Within DFT-r2SCAN, Zr2Pd2CuAuIn2 (space group P-4m2) is found to have a formation energy relative to the convex hull of 32 meV per atom, a cohesive energy of the solid of 4.55 eV/atom, a Fermi-level density of states of 0.39 per eV per atom, a bare Sommerfeld coefficient of 7.36 mJ/(mol K²), a density ρ of 10.29 g/cm³ and an energy of formation including the spin-orbit interaction of -0.589 eV/atom.
PtSbTe4 (space group P2/m) was studied in r2SCAN+rVV10, where its formation energy relative to the convex hull equals 59 meV per atom, its cohesive energy of the solid equals 3.36 eV/atom, its Fermi-level density of states equals 0.38 per eV per atom, its bare Sommerfeld coefficient equals 5.46 mJ/(mol K²), its density ρ equals 8.08 g/cm³ and its energy of formation including the spin-orbit interaction equals -0.194 eV/atom.
Within DFT-r2SCAN, Rh3PdGa2 (space group Pmc2_1) is found to have a formation energy relative to the convex hull of 10 meV per atom, a cohesive energy of the solid of 4.87 eV/atom, a Fermi-level density of states of 0.65 per eV per atom, a bare Sommerfeld coefficient of 9.18 mJ/(mol K²) and a density ρ of 11.02 g/cm³.
Within DFT-r2SCAN, Pd15AuIn4 (space group P4/mmm) is found to have a formation energy relative to the convex hull of 23 meV per atom, a cohesive energy of the solid of 4.12 eV/atom, a Fermi-level density of states of 0.69 per eV per atom, a bare Sommerfeld coefficient of 32.4 mJ/(mol K²), a density ρ of 11.78 g/cm³ and an energy of formation including the spin-orbit interaction of -0.396 eV/atom.
Within DFT-r2SCAN, CaIr2Al9 (space group P6/mmm) is found to have a formation energy relative to the convex hull of 62 meV per atom, a cohesive energy of the solid of 4.61 eV/atom, a Fermi-level density of states of 0.14 per eV per atom, a bare Sommerfeld coefficient of 4.0 mJ/(mol K²), a density ρ of 4.93 g/cm³ and an energy of formation including the spin-orbit interaction of -0.552 eV/atom.
HfNbMoZn (space group P4mm) was studied in DFT-r2SCAN, where its formation energy relative to the convex hull equals 34 meV per atom, its cohesive energy of the solid equals 5.13 eV/atom, its Fermi-level density of states equals 0.78 per eV per atom, its bare Sommerfeld coefficient equals 7.40 mJ/(mol K²), its density ρ equals 10.42 g/cm³ and its energy of formation including the spin-orbit interaction equals -0.162 eV/atom.
Ba8MgAg2 (space group Cm) was studied in DFT-r2SCAN, where its formation energy relative to the convex hull equals 59 meV per atom, its cohesive energy of the solid equals 2.21 eV/atom, its Fermi-level density of states equals 0.85 per eV per atom, its bare Sommerfeld coefficient equals 22.1 mJ/(mol K²) and its density ρ equals 4.13 g/cm³.
YScSb2 (space group Pmmn) was studied in r2SCAN+rVV10, where its formation energy relative to the convex hull equals 17 meV per atom, its cohesive energy of the solid equals 4.79 eV/atom, its Fermi-level density of states equals 0.14 per eV per atom, its bare Sommerfeld coefficient equals 1.28 mJ/(mol K²), its density ρ equals 5.72 g/cm³ and its energy of formation including the spin-orbit interaction equals -1.252 eV/atom.